First-principles data

Task: estimate the r2SCAN+rVV10 shifted to the HSE06 gap result for tetragonal Cs2NbBr5Cl in I4mm.
Answer: ordinary index no at 589 nm (E ⊥ c) 2.00 and RI at 589 nm (along c) 2.03

Q: What does DFT (PBEsol) give for trigonal Li3NdBi2 (10-10) in P-3m1 (8.1 Å film)?
A: The mean nearest-neighbor separation is 2.848 Å, the slab thickness between the outermost nuclei is 7.168 Å and the shortest interatomic contact is 2.718 Å.

Task: estimate the r2SCAN+rVV10 result for orthorhombic perovskite sodium magnesium fluoride (010)/ferroelectric orthorhombic zirconia(210).
Answer: ideal work of separation 1.37 J/m^2, shortest distance across the interface 1.92 Å and interfacial dipole shift -0.320 eV

Task: estimate the G0W0+BSE result for montroydite (HgO) in Pnma (+2% biaxial strain in the (001) plane).
Answer: Eb^exc of the direct-exciton ground state 0.577 eV

Q: What does DFT (r2SCAN) give for CaAuP in P63/mmc?
A: The density is 7.14 g/cm^3, the formation energy ΔEcp relative to the most competing phases is -86 meV atom⁻¹, the cohesive energy Ec is 3.98 eV/atom and the total density of states (TDOS) at EF is 0.05 per eV per atom.

Task: estimate the r2SCAN+rVV10 result for monoclinic Na3La2TmTe6 in C2/m (remark: 4f levels left out).
Answer: energy above hull (E_hull) 7 meV atom⁻¹, density 5.40 g/cm^3 and formation energy with SOC -1.591 eV/atom

Task: estimate the DFT (LDA) result for tetragonal BaAl2Ge2 (100) in I4/mmm (4.3 Å film) (remark: doubtful: it includes the strain energy of another functional's geometry).
Answer: surface energy 0.99 J/m^2

Q: What does r2SCAN shifted to the HSE06 gap give for double perovskite Sr2InOsO6?
A: The theoretical absorption onset energy minus bandgap is 0.29 eV, the direct absorption onset at α = 10 μm⁻¹ is 2.98 eV, the α_direct at λ = 589 nm is 0.00 per μm and the maximum theoretical PV efficiency for a 0.5-micrometer-thick absorber (direct absorption only) is 6.4 %.

Task: estimate the hybrid DFT (HSE06) result for substitutional iron on the silicon site in melt-quenched amorphous SiO2 (mean over sites) (remark: this method missed its lab check; a learned potential made the glass; HSE06 spreads holes too much in silica; often inside a band).
Answer: vertical level position in the gap measured from EV, charge change 0 to +1 -0.37 eV, vertical CTL (0 → +1) depth from the CBM 7.87 eV, vertical level position in the gap measured from EV, charge change -1 to -2 8.29 eV and vertical CTL (-1 → -2) depth from the CBM -0.80 eV

Task: estimate the r2SCAN+rVV10 result for trigonal Ba2YS3 in P-3m1.
Answer: mean atomic volume 27.7 A^3/atom

Q: What does hybrid DFT (HSE06) give for Ruddlesden–Popper Sr3Ti2O7 in I4/mmm?
A: The theoretical min. direct gap is 3.76 eV, the density is 5.09 g/cm^3 and the formation energy ΔEcp relative to the most competing phases is -2 meV atom⁻¹.

Task: estimate the DFT (r2SCAN) result for rhombohedral Sr3Ca2Al9 in R-3m.
Answer: bare plasma frequency ωpl 3.22 eV, rms band velocity at the Fermi level 4.99 ×10⁵ m/s, figure of merit ρ0λ 26.0 ×10⁻¹⁶ Ω m², ωp,min 1.46 eV, Drude plasma energy (maximum over directions) 3.80 eV and product of bulk resistivity and mean free path (ρ0λ) along the optimal axis 19.3 ×10⁻¹⁶ Ω m²